Simulation summary

tetragonal In$_4$CuZr$_5$ (P4/mmm) by r2SCAN (remark: metallic, and in good metals electrons carry most of the heat) -> Pugh ratio (K/G) 2.05, longitudinal sound velocity 4.70 km s⁻¹, shear-wave speed c$_s$ 2.56 km s⁻¹, mean sound velocity v$_m$ 2.85 km s⁻¹, Debye temperature T$_D$ 308 K, κ$_{min}$ 0.72 W m⁻¹ K⁻¹